Simulation summary

Calculations on Si0.82Mg0.18O1.82 glass with r2SCAN+rVV10 (remark: a learned potential made the glass) yield an average BEC of Mg of 1.99 e, an average BEC of O of -1.63 e and an average BEC of Si of 3.18 e. Calculations on tetragonal Ca3Pt2Ag [P4/mmm, #123] with r²SCAN yield an absorption cross section per unit volume of a small sphere in water from 400 to 700 nm of 34 μm²/μm³ and an absorption cross section per unit volume of a small sphere in water from 700 to 1350 nm of 3.9 μm²/μm³. With r²SCAN, we obtain for rhombohedral Mg2ZnTeO6 [R3, #146] (at 300 K) a median MFP of heat-carrying phonons of 55 nm, a median group velocity of heat-carrying phonons of 3.7 km/s and a median phonon lifetime (heat-carrying modes) of 13 ps. Calculations on interstitial iron (Fe_{i}) diffusion in silicon carbide (SiC) (3C, charge state 0, unpaired electrons: 2) with RPA+ on HSE06's orbitals (remark: this method missed its lab check) yield a migration energy barrier for 3D percolation of 2.86 eV. Calculations on triclinic C28H26N2Te2 [P-1, #2] with r2SCAN+rVV10 shifted to the HSE06 gap yield a refractive index n at 55° from [010] (λ = 589 nm) of 1.80, a refractive index n at 35° from [010] (λ = 589 nm) of 2.31 and a refractive index at 34° from [001] at a wavelength of 589 nm of 2.68. Calculations on BaCaAu4Sn2 [R-3m] with r²SCAN yield a 450 nm reflectance of 62 %, a 550 nm reflectance of 66 %, a 633 nm reflectance of 70 % and a 650 nm reflectance of 69 %. With r²SCAN, we obtain for rhombohedral Mg4Rh2Ag [R-3m, #166] an absorptive part of the interband relative permittivity at 3 eV of 9.3 and an absorptive part of the interband relative permittivity at 5 eV of 2.7. Calculations on a germanium vacancy defect in trigonal lanthanum borogermanate (LaGeBO5) [P31, #144] with HSE06 (remark: further charges may be stable) yield a transition level ε(2+/1+) measured from the VBM of 1.74 eV, a transition level ε(2+/1+) measured down from the CBM of 4.35 eV, a transition level ε(1+/0) measured from the VBM of 1.80 eV, a transition level ε(1+/0) measured down from the CBM of 4.29 eV, a transition level ε(0/2−) measured from the VBM of 2.41 eV and a transition level ε(0/2−) measured down from the CBM of 3.69 eV. With HSE06, we obtain for orthorhombic OsIn2 [Fddd, #70] a calculated bandgap energy of 0.50 eV. Calculations on rhombohedral BeCd2ZnTe4 [R3m, #160] (+2% biaxial strain in the (0001) plane) with PBEsol yield a strain energy E_s of 5.772 meV atom⁻¹ and an average in-plane stress (tensile positive) of 1.537 GPa. Calculations on MgTiTe [P4/nmm] with r2SCAN+rVV10 yield a site magnetic moment (max.) of 0.73 Bohr magnetons, a saturation magnetisation μ_0M_s of 0.00 T, an absolute spin polarisation at the Fermi level of 0.00 % and an energy advantage of parallel spin alignment over the best alternative arrangement of -18 meV per magnetic atom. Calculations on monoclinic C5H4AgN2O6Re [P21/c, #14] with r2SCAN+rVV10 yield an electron effective mass m* of 6.70 mₑ. With PBEsol, we obtain for Mg3BN3 [P63/mmc] (+1.6% biaxial strain in the (10-10) plane) a strain energy E_s of 3.503 meV atom⁻¹ and an average in-plane stress (tensile positive) of 2.802 GPa. With r²SCAN, we obtain for silicon at a substitutional site neighboring a hydrogen interstitial defect in cubic carbon (C) [Fd-3m, #227] (remark: Si_C–H_i(0) is lower with its parts further apart) an association energy for Si_{C}^{×} + H_{i}^{×} → (Si_{C}-H_{i})^{×} (positive means attraction) of -0.27 eV. With PET-MAD-S 1.6 (machine-learned potential), we obtain for Ca2SrAl2As4 [C2/m] a Hill shear modulus of 17.39 GPa, a VRH Young's modulus of 45.87 GPa, a Poisson's ratio (Voigt–Reuss–Hill average) of 0.319, a polycrystalline P-wave velocity of 4.116 km/s, a speed of sound (shear waves, polycrystal) of 2.121 km/s and a θ_D^el of 242.2 K. Calculations on trigonal Co2Pt7 [P-31m, #162] with HISS yield a net spin moment of 0.87 μ_B/atom.